First-principles data

Formula; Theory; Remark; Result
1L-α-In₂Se₃ (octahedral In down) supported on TaS₂; r2SCAN+rVV10; -; "work of adhesion W_adh for rigid separation 0.252 J/m^2; equilibrium interlayer distance d_eq 3.33 Å; WF of the contact 6.13 eV; ΔE_vac on adding the sheet -1.46 eV"
monolayer Bi2Se3 on AuIn2(111); r2SCAN+rVV10; -; "work of adhesion W_adh for rigid separation 0.521 J/m^2; equilibrium interlayer distance d_eq 2.577 Å; WF of the contact 4.212 eV; ΔE_vac on adding the sheet 0.383 eV"
monolayer MoSi2N4 on Y(10-10); r2SCAN+rVV10; -; "work of adhesion W_adh for rigid separation 0.543 J/m^2; equilibrium interlayer distance d_eq 2.56 Å; WF of the contact 3.436 eV; ΔE_vac on adding the sheet -0.111 eV"
1L-WSi₂N₄ supported on VN(100); r2SCAN+rVV10; -; "work of adhesion W_adh for rigid separation 0.437 J/m^2; equilibrium interlayer distance d_eq 3.22 Å; WF of the contact 3.79 eV; ΔE_vac on adding the sheet -0.248 eV"
monolayer ZrS3 on VSe2; r2SCAN+rVV10; -; "work of adhesion W_adh for rigid separation 0.285 J/m^2; equilibrium interlayer distance d_eq 3.38 Å; WF of the contact 5.21 eV; ΔE_vac on adding the sheet -0.0900 eV"
1L-PtTe₂ supported on Pd(100); r2SCAN+rVV10; -; "work of adhesion W_adh for rigid separation 2.103 J/m^2; equilibrium interlayer distance d_eq 2.194 Å; WF of the contact 5.171 eV; ΔE_vac on adding the sheet -0.442 eV"
1L-WSSe (Se side down) supported on CoSi₂(111); r2SCAN+rVV10; -; "work of adhesion W_adh for rigid separation 0.372 J/m^2; equilibrium interlayer distance d_eq 3.247 Å; WF of the contact 5.289 eV; ΔE_vac on adding the sheet 0.390 eV"
monolayer PtTe2 on Pb(100); r2SCAN+rVV10; -; "work of adhesion W_adh for rigid separation 0.524 J/m^2; equilibrium interlayer distance d_eq 2.881 Å; WF of the contact 3.943 eV; ΔE_vac on adding the sheet 0.582 eV"
1L-PdSe₂ supported on VTe₂; r2SCAN+rVV10; -; "work of adhesion W_adh for rigid separation 0.282 J/m^2; equilibrium interlayer distance d_eq 3.353 Å; WF of the contact 4.825 eV; ΔE_vac on adding the sheet 0.069 eV"
1L-HfSe₂ supported on ZrN(100); r2SCAN+rVV10; -; "work of adhesion W_adh for rigid separation 1.48 J/m^2; equilibrium interlayer distance d_eq 2.82 Å; WF of the contact 2.20 eV; ΔE_vac on adding the sheet 2.54 eV"
monolayer PtS2 on TiS2; r2SCAN+rVV10; -; "work of adhesion W_adh for rigid separation 0.276 J/m^2; equilibrium interlayer distance d_eq 3.188 Å; WF of the contact 5.984 eV; ΔE_vac on adding the sheet -0.141 eV"
1L-α-In₂Se₃ (octahedral In down) supported on Al(110); r2SCAN+rVV10; the sheet didn't stay whole; "work of adhesion W_adh for rigid separation 1.48 J/m^2; equilibrium interlayer distance d_eq 2.14 Å; WF of the contact 4.14 eV"
1L-HfS₂ supported on Bi(0001); r2SCAN+rVV10; -; "work of adhesion W_adh for rigid separation 0.295 J/m^2; equilibrium interlayer distance d_eq 3.16 Å; WF of the contact 4.22 eV; ΔE_vac on adding the sheet 0.857 eV"
monolayer MoSSe (S side down) on Sn(101); r2SCAN+rVV10; -; "work of adhesion W_adh for rigid separation 0.404 J/m^2; equilibrium interlayer distance d_eq 2.936 Å; WF of the contact 4.397 eV; ΔE_vac on adding the sheet -0.291 eV"
1L-PtTe₂ supported on NiTe₂; r2SCAN+rVV10; -; "work of adhesion W_adh for rigid separation 0.394 J/m^2; equilibrium interlayer distance d_eq 3.082 Å; WF of the contact 4.665 eV; ΔE_vac on adding the sheet -0.166 eV"